DFT results

r2SCAN+U run on Nd2ZnMnO6 (C2/m, #12) (remark: 4f levels left out) finished: energy above hull = 0.0 meV/atom, density = 7.28 g/cm³, net moment without 4f moments = 0.00 μB per formula unit
r2SCAN+rVV10 run on C12H13NO2 (P21, #4) finished: energy above hull = 213 meV/atom, cohesive energy = 4.90 eV/atom, density = 1.35 g/cm³
r2SCAN+rVV10 run on RbEu2I5 (P21/c, #14) finished: energy above hull = 0.0 meV/atom, cohesive energy = 3.46 eV/atom, density = 5.42 g/cm³, formation energy with spin-orbit coupling = -1.825 eV/atom
r2SCAN+rVV10 run on Mg2Ga2Te5 (P-3m1, #164) finished: energy above hull = 26 meV/atom, cohesive energy = 3.12 eV/atom, density = 5.14 g/cm³, formation energy with spin-orbit coupling = -0.640 eV/atom
r2SCAN+rVV10 run on K3AcBi2S6 (C2/m, #12) finished: energy above hull = 0.0 meV/atom, cohesive energy = 3.88 eV/atom, density = 4.71 g/cm³, formation energy with spin-orbit coupling = -1.306 eV/atom
r2SCAN+U run on Ga2CrMoO6 (C2/c, #15) finished: energy above hull = 7 meV/atom, density = 5.65 g/cm³
r2SCAN+rVV10 run on PbHgNpBr6 (P-31c, #163) finished: energy above hull = 154 meV/atom, cohesive energy = 3.14 eV/atom, density = 5.31 g/cm³, formation energy with spin-orbit coupling = -1.129 eV/atom
DFT-r2SCAN run on K2Mg(NH2)4 (P21/c, #14) finished: energy above hull = 0.0 meV/atom, cohesive energy = 3.27 eV/atom, density = 1.67 g/cm³ [experimental value: K2Mg(NH2)4 (orthorhombic): density 1.6 g/cm³ (single crystal, direct density measurement)]